When holes in the valence band of Rb2ZrF6 (#164) is calculated with r2SCAN with spin–orbit coupling (remark: The holes are so heavy that they may hop rather than move in bands, which the calculation assumes), the thermopower at 900 K for a doping level of 1e+18 cm⁻³ is 952 uV/K, the thermopower at 900 K for a doping level of 1e+19 cm⁻³ is 754 uV/K, the thermopower at 900 K for a doping level of 1e+20 cm⁻³ is 555 uV/K and the thermopower at 900 K for a doping level of 1e+21 cm⁻³ is 357 uV/K.

When conduction-band electrons in PtGeO4 (#12) is calculated with HSE06 with spin–orbit coupling, the thermopower at 900 K for a doping level of 1e+18 cm⁻³ is -652 uV/K, the thermopower at 900 K for a doping level of 1e+19 cm⁻³ is -455 uV/K, the thermopower at 900 K for a doping level of 1e+20 cm⁻³ is -267 uV/K and the thermopower at 900 K for a doping level of 1e+21 cm⁻³ is -138 uV/K.